First-principles data

[r²SCAN+rVV10] monoclinic ZnCu2SiTe2S2 [C2, monoclinic]: unit cell volume (Z = 2) = 345.4 Å³